Calculated properties

r²SCAN+rVV10 predicts that tetragonal Au2 Ba1 S2 (I4₁/amd, #141) (absolute temperature 300 K) has a percentage ratio of third-order to harmonic forces under classical thermal sampling of 24, a four-phonon scattering as a percentage of all scattering of heat-carrying phonons of 20 and a tunnelling contribution as a percentage of thermal conductivity of 10.

DFT-r2SCAN gives Hf2NbC2 (C2/c) (remark: metallic, and in good metals electrons carry most of the heat) a bulk modulus divided by modulus of rigidity of 1.49, a P-wave velocity V_P of 5.83 km/s, a speed of sound (transverse waves) of 3.47 km/s, a Debye-averaged speed of sound of 3.84 km/s, a θ_D of 471 K and a minimum phonon thermal conductivity of 1.2 W/mK.

DFT-r2SCAN predicts that InSbO4 (P21/c) has a bulk modulus divided by modulus of rigidity of 2.29, a P-wave velocity V_P of 6.37 km/s, a speed of sound (transverse waves) of 3.35 km/s, a Debye-averaged speed of sound of 3.74 km/s, a θ_D of 487 K and a minimum phonon thermal conductivity of 1.4 W/mK.

DFT-r2SCAN predicts that trigonal Ir1 O6 Sc2 (P321, #150) has a mean atomic volume of 12 Å³/atom.

DFT-r2SCAN gives LaMn2C2 (Fddd) a real permittivity ε′ at 633 nm of 4.1 and an imaginary permittivity ε″ at 633 nm of 16.

DFT-r2SCAN gives tetragonal Ga4 Ni3 Ru1 (P4/mmm, #123) a width of the hyperbolic region of 0.00 eV and a mean imaginary part of the interband dielectric function from 800 to 2500 nm of 26.

DFT-r2SCAN gives tetragonal As2 Co2 La1 (P4/nmm, #129) a R(450 nm) of 39 %, a R(550 nm) of 42 %, a R(633 nm) of 45 % and a R(650 nm) of 45 %.

DFT-r2SCAN predicts that orthorhombic Ga3 Sn1 Sr2 (Fmmm, #69) has a shear modulus μ of 37.4 GPa, a Young modulus of 88.6 GPa, a ν of 0.18, a density ρ of 5.12 g/cm³, a B of 44.5 GPa and a universal elastic anisotropy index of 0.57.

DFT-r2SCAN predicts that cubic Al1 Ti2 V1 (Fm3̄m, #225) has a ⟨V_Bader⟩(Ti) of 12.9 Å3, a ⟨V_Bader⟩(V) of 17.6 Å3 and a ⟨V_Bader⟩(Al) of 20.6 Å3.

SevenNet-l3i5 (machine-learned potential) predicts that hexagonal S1 Sc1 Se1 Tl1 (P6̄m2, #187) has a polycrystalline shear modulus in the Voigt-Reuss-Hill approximation of 20.61 GPa, a modulus of elasticity (Hill average) of 53.39 GPa, an elastic stiffness coefficient c11 of 76.33 GPa, an elastic stiffness coefficient c12 of 29.10 GPa, an elastic stiffness coefficient c13 of 27.21 GPa and an elastic stiffness coefficient c33 of 71.23 GPa.

r²SCAN+rVV10 predicts that orthorhombic Au1 Sb5 Ti3 (Pmmn, #59) (remark: the magnetic order is undecided) has a largest atom-resolved magnetic moment of 0.28 μB, a volume magnetization μ_0M of 0.04 T, a spin polarization ratio at the Fermi energy (absolute value) of 23 % and an energetic preference for ferromagnetism over the lowest-lying alternative ordering of 2 meV per magnetic atom.

r²SCAN with HSE06 band edges gives a Nd substitutional on Cd in monoclinic Cd1 Cu2 Ge1 S3 Se1 (Cm, #8) (remark: 4f levels left out) an ε(0/+) − E_v of 1.40 eV and an E_c − ε(0/+) of 0.01 eV.

DFT-HSE06 gives MgLu3O (Pm-3m) (+3% biaxial strain in the (111) plane, other dimensions held) a density of states within about 0.2 eV of the Fermi energy of 0.506 states/eV per atom, an energy difference ΔE with respect to the unstrained lattice of 19.85 meV/atom and a mean in-plane normal stress in the tension-positive convention of 4.730 GPa.

r²SCAN+rVV10 predicts that monoclinic Cu1 S3 Ta1 (P2₁/m, #11) has a second-order elastic constant C46 of -0.2 GPa.

r²SCAN + spin-orbit coupling predicts that tetragonal Fe8 Ge1 (I4/mmm, #139) has a spin magnetisation of 2.27 T.

r²SCAN+rVV10 gives Na4HgI4 (I4/m) an E_f of -1.2 eV/atom.

PET-OMat-S (machine-learned potential) predicts that orthorhombic Pb5 Se4 Te1 (Immm, #71) has an E_f of -0.5 eV/atom.

BEEF-vdW predicts that cubic Al1 O3 Ru1 (Pm3̄m, #221) (remark: doubtful) has a reflectivity at 589 nm of 53.75 %, a refractive index at 589 nm of 1.077 and an optical extinction coefficient at a wavelength of 589 nm of 2.236.

HSE06 + spin-orbit coupling predicts that CB electrons in orthorhombic Ba1 Cu1 La1 S1 Se2 (Cmcm, #63) has a Seebeck coefficient at room temperature and a carrier concentration of 1e+18 cm⁻³ of -416 uV/K, a Seebeck coefficient at room temperature and a carrier concentration of 1e+19 cm⁻³ of -224 uV/K and a Seebeck coefficient at room temperature and a carrier concentration of 1e+20 cm⁻³ of -73 uV/K.

r²SCAN with HSE06 band edges predicts that Zr on the Te site in orthorhombic Ca1 O8 Te1 Zr2 (Cmmm, #65) (remark: further charges may be stable) has a zero-phonon energy for electron capture at a centre of charge -1 of 2.82 eV, a reorganisation energy λ for electron capture by a centre of charge -1 of 1.42 eV, a mean phonon energy ħω for electron capture at q = -1 of 48 meV, a lower limit of the Huang-Rhys parameter for electron capture at q = -1 of 29.3, a classical nonradiative multiphonon (NMP) barrier for electron capture in charge state -1 of 0.35 eV and an emission maximum assuming radiative electron capture by a center of charge -1 of 1.40 eV.

DFT-r2SCAN gives orthorhombic Mn1 Ta6 W5 (Immm, #71) a minimum Ta–W interatomic distance of 2.76 Å and a minimum Ta–Mn interatomic distance of 2.79 Å.

DFT-r2SCAN gives hexagonal Ca1 Sn5 (P6/mmm, #191) a CIELAB lightness of 92, a CIELAB a* of 0.00, a yellowness (b*) of 1 and a metric chroma C*_ab of 1.

r²SCAN+rVV10 gives BaZnO₂(0001) (P3₁21)/B₆As(011̄2) (R3̄m) a work of separation W_sep of 2.84 J/m^2, a shortest distance across the interface of 1.40 Å and an interfacial dipole of -2.53 eV.

r²SCAN+U predicts that K2MnF6 (P63mc) has a 3p-projected electron count per K site in the occupied bands of 6.0, a VBM-referenced center of mass of the occupied K 3p partial DOS of -9.29 eV, a 3d-projected electron count per Mn site in the occupied bands of 4.6, a VBM-referenced center of mass of the occupied Mn 3d partial DOS of -3.08 eV, a 2p-projected electron count per F site in the occupied bands of 5.6 and a VBM-referenced center of mass of the occupied F 2p partial DOS of -1.59 eV.

r²SCAN+rVV10 predicts that Ag4Hg3Sn2Se9 (P1) has a density ρ of 6.79 g/cm³, a formation energy ΔE_cp relative to the most competing phases of 28 meV/atom and a cohesive energy of 2.81 eV/atom.

r²SCAN + spin-orbit coupling gives orthorhombic Ce2 N3 Na1 (Immm, #71) a valence-band spin splitting of 0.00 meV, a k-linear spin-splitting coefficient of the valence band of 0.00 eV Å, a SOC-induced conduction-band spin splitting of 0.00 meV and a CB spin-splitting coefficient α of 0.00 eV Å.

r²SCAN+rVV10 gives triclinic F8 In2 Ta1 (P1̄, #2) a second-order elastic constant C24 of -11.2 GPa, a second-order elastic constant C25 of 0.3 GPa, a second-order elastic constant C26 of -3.6 GPa, a second-order elastic constant C34 of -13.5 GPa, a second-order elastic constant C35 of -1.4 GPa and a second-order elastic constant C36 of 5.4 GPa.

r²SCAN + spin-orbit coupling predicts that monoclinic Cs3 O3 Tl1 (C2/m, #12) has a r²SCAN bandgap including SOC of 2.13 eV.

DFT-HSE06 predicts that a (011̄2)-oriented surface of rhombohedral Br9 Cs3 Y2 (R3̄c, #167) (top layer Br, then Cs, from the bulk band edges) has an E_vac − E_VBM of 7.6 eV.

DFT-r2SCAN gives Pb4S3Te (C2/m) (-0.75% uniaxial strain along [100]) (remark: doubtful) a directionally averaged hole effective mass (harmonic mean) of 0.154 m0.

DFT-r2SCAN gives monoclinic Tb(SO₄)F·H₂O (P2₁/c, #14) (remark: 4f levels left out) a calculated E_g (direct) of 6.75 eV.

DFT-r2SCAN predicts that monoclinic Hg1 O4 Pb1 Rb2 (C2, #5) has a zz component of the Pb electric-field-gradient tensor in its principal axis system of -47.3 ×10²¹ V/m² and a η_Q(Pb) of 0.13.